Calculated properties

With PBEsol, we obtain for Pd3Se2 (R32, rhombohedral) (remark: without LO-TO splitting) a maximum zone-center phonon frequency (no LO-TO splitting) of 223 cm⁻¹.
Calculations on Au4GaZn2 (Cmcm, orthorhombic) with r²SCAN yield a number of electrons in occupied 4p states per Ga atom of 2.5 and an occupied Ga 4p band center relative to the Fermi level of -4.06 eV.
With r²SCAN, we obtain for Rh5Si2Zr3 (P4/mbm, tetragonal) a L* (CIELAB colour) of 76, a CIE a* of -2, a b* of 0.00 and a C*ab of 2.
With r²SCAN, we obtain for Cd2Ta3O8 (C2/m) a formation energy of -2.32 eV per atom.